ErOs(110) surface [No. 221] by DFT-PBEsol → work function 2.88 eV
Mg2Y3In(110) surface [No. 123], 8.0 Å slab by DFT-r2SCAN → work function 3.75 eV